{"formula": "anti-NiAs-type niobium nitride", "case": "-1% biaxial strain in the (0001) plane", "xc": "DFT (PBE)", "near-Fermi-level density of states (DOS, window half-width ≈ 0.2 eV) [states/eV per atom]": 0.194, "average vF [10⁵ m/s]": 4.451, "elastic strain energy [meV per atom]": 5.048, "average in-plane stress (tensile positive) [GPa]": -7.381}
{"formula": "palladium(II) selenide", "sg": "P6_3/mmc", "xc": "DFT (PBEsol)", "near-Fermi-level density of states (DOS, window half-width ≈ 0.2 eV) [states/eV per atom]": 0.480, "average vF [10⁵ m/s]": 5.262, "intraband plasma frequency ωp (isotropic average) [eV]": 5.064, "Drude plasma frequency for light polarized in the basal plane [eV]": 4.436, "unscreened plasma frequency along c [eV]": 6.129, "⟨ρλ⟩ (orientational average) [10⁻¹⁶ Ω m²]": 12.28}
{"formula": "L10 NiCu", "sg": "P4/mmm", "xc": "DFT (PBE)", "remark": "doubtful", "near-Fermi-level density of states (DOS, window half-width ≈ 0.2 eV) [states/eV per atom]": 1.213}
{"formula": "rock-salt yttrium arsenide", "xc": "r2SCAN meta-GGA", "near-Fermi-level density of states (DOS, window half-width ≈ 0.2 eV) [states/eV per atom]": 0.077}
{"formula": "AlCuTi2", "sg": "I4/mmm", "xc": "DFT (PBE)", "near-Fermi-level density of states (DOS, window half-width ≈ 0.2 eV) [states/eV per atom]": 1.161, "average vF [10⁵ m/s]": 3.217}
{"formula": "hcp scandium", "xc": "DFT (PBEsol)", "near-Fermi-level density of states (DOS, window half-width ≈ 0.2 eV) [states/eV per atom]": 1.912, "average vF [10⁵ m/s]": 2.475, "intraband plasma frequency ωp (isotropic average) [eV]": 3.946, "Drude plasma frequency for light polarized in the basal plane [eV]": 3.220, "unscreened plasma frequency along c [eV]": 5.098, "⟨ρλ⟩ (orientational average) [10⁻¹⁶ Ω m²]": 8.700}
{"formula": "TlGaSeTe", "sg": "P4mm", "xc": "optB88-vdW", "near-Fermi-level density of states (DOS, window half-width ≈ 0.2 eV) [states/eV per atom]": 0.414, "average vF [10⁵ m/s]": 6.367}
{"formula": "Heusler AlNi2Hf", "sg": "Fm-3m", "xc": "DFT (PBEsol)", "near-Fermi-level density of states (DOS, window half-width ≈ 0.2 eV) [states/eV per atom]": 0.706, "average vF [10⁵ m/s]": 3.826, "Voigt–Reuss–Hill shear modulus [GPa]": 52.71, "Young's modulus (Voigt–Reuss–Hill average) [GPa]": 143.7, "second-order elastic constant C11 [GPa]": 237.4, "second-order elastic constant C12 [GPa]": 143.0}
{"formula": "NiMn2O3", "sg": "P-3m1", "case": "-0.8% uniaxial strain along [0001]", "xc": "DFT (PBE)", "remark": "doubtful", "near-Fermi-level density of states (DOS, window half-width ≈ 0.2 eV) [states/eV per atom]": 1.012, "near-EF spin polarization [%]": -28.08}
{"formula": "FeBr2", "case": "sheet, two layers, parallel, Br over Fe", "xc": "rev-vdW-DF2", "near-Fermi-level density of states (DOS, window half-width ≈ 0.2 eV) [states/eV per atom]": 0.940, "near-EF spin polarization [%]": -100, "maximum spin magnetic moment on a single atom [μB]": 3.452}
{"formula": "AlCo2Ta", "sg": "P4/mmm", "xc": "DFT (PBEsol)", "near-Fermi-level density of states (DOS, window half-width ≈ 0.2 eV) [states/eV per atom]": 0.732, "average vF [10⁵ m/s]": 3.596, "Voigt–Reuss–Hill shear modulus [GPa]": 100.4, "Young's modulus (Voigt–Reuss–Hill average) [GPa]": 260.9, "second-order elastic constant C11 [GPa]": 335.8, "second-order elastic constant C12 [GPa]": 151.1}
{"formula": "(11-20) Si3C surface", "sg": "R3m", "case": "6.8 Å film", "xc": "RPBE", "near-Fermi-level density of states (DOS, window half-width ≈ 0.2 eV) [states/eV per atom]": 0.256}